r2SCAN+rVV10 gives B1 NbC a formation energy of -0.67 eV/atom. Experiment gives it a formation enthalpy of -33.7 kcal/mol (B1, 298 K).
r2SCAN+rVV10 predicts that the ZrC(100)/TaN(101̄0) (P6̄m2) interface has a work of separation W_sep of 1.20 J/m2, a shortest nearest-neighbor distance across the interface of 1.46 Å and a CPD of -1.34 eV.
DFT (r2SCAN) gives Y₂RuPdAl₄ (Amm2, no. 38) a ratio of absorption cross-section to particle volume for a small sphere suspended in water at wavelengths of 400 to 700 nm of 19 μm²/μm³ and a ratio of absorption cross-section to particle volume for a small sphere suspended in water at wavelengths of 700 to 1350 nm of 5.9 μm²/μm³.
hybrid DFT (HSE06) predicts that SrAl2SnSi (I4mm) (remark: doubtful: it relaxed to a cell whose proportions differ from the given one's by over 8%) has a formation energy of -0.22 eV/atom.
PET-OMat-S (machine-learned potential) predicts that NbRh₂ (Fd3̄m, no. 227) (on the lattice of NbCo2) has a polycrystalline P-wave velocity of 8.316 km/s, a vt (polycrystal) of 4.195 km/s and a Debye temperature from elastic constants of 601.1 K.
MS2 predicts that HfAgZn₂ (Fm3̄m, no. 225) has an electronic DOS in a window of about ±0.2 eV centered on the Fermi energy of 0.454 states/eV per atom and a mean Fermi speed of 5.373 10⁵ m/s.
DFT (r2SCAN) predicts that Mg₃AuZn₂ (P4/mmm, no. 123) has a density of 6.363 g cm⁻³, a nearest-neighbor distance averaged over all atoms of 2.819 Å, a cell parameter a of 3.308 Å, a lattice parameter c of 9.552 Å and an avg. NN distance at the Au site (8 neighbors) of 2.813 Å.
HSE06+SOC gives Si0.71875Ge0.28125/Si on Si(001) a CBO (second layer relative to the first layer) of -0.089 eV, a VBO (first layer relative to the second layer) of 0.297 eV, a computed band gap Eg of the first layer of 0.915 eV and a computed band gap Eg of the second layer of 1.123 eV.
hybrid DFT (HSE06) gives TlAg₂PbF₈ (P2/m, no. 10) a magnitude of the largest Ag magnetic moment within atomic spheres of 0.34 μB.
DFT (r2SCAN) predicts that BiCdS₂Cl (Pnma, no. 62) (at 300 K) has a median free path ℓ of the phonons that carry heat of 16 nm, a median speed of heat-carrying phonons of 1.5 km/s and a median relaxation time τ of the heat carriers of 11 ps.
DFT (PBEsol) predicts that Nb₂RuMo (C2/m, no. 12) has an electrical resistivity at 300 K of 11.0 uOhm cm.
r2SCAN+rVV10 shifted to the HSE06 gap predicts that Na4LiBr5 (R-3m) has a static index of refraction (electronic only) of 1.71, a high-frequency relative permittivity of 2.94, an optical constant n at 589 nm of 1.74, a Δn(λ → ∞) of 0.000, a Δn(589 nm) of 0.001 and an Abbe value of 37.